Simulation summary

Crystal & Symmetry & Theory & Result \\
\hline
NiIn$_{2}$Sn & Cmcm, #63 & r²SCAN & volume of the unit cell 342.6 Å³; number of formula units Z 4 \\
Y2RuGe2 & C2/m & r²SCAN & volume of the unit cell (20 atoms) 412.6 Å³ \\
Al3InPAsSb2 & Amm2 & PET-OMat-S (machine-learned potential) & volume of the unit cell 437.7 Å³; number of formula units Z 2 \\
ScFe$_{4}$Ge$_{2}$ & P4$_{2}$/mnm, #136 & r²SCAN & volume of the unit cell (14 atoms) 198.8 Å³ \\
Ag$_{2}$SnTiS$_{4}$ & Pmn2$_{1}$, #31 & HSE06 & volume of the unit cell (16 atoms) 390.7 Å³ \\
LiRhAl2 & Fm-3m & optB86b-vdW & volume of the unit cell (Z = 4) 217.7 Å³ \\
PdSn & P6$_{3}$/mmc, #194 & LAK & volume of the unit cell 86.37 Å³; number of formula units Z 2 \\
Sc$_{6}$AlGaO & I$\bar{4}$m2, #119 & PBEsol & volume of the unit cell 329.6 Å³; number of formula units Z 2 \\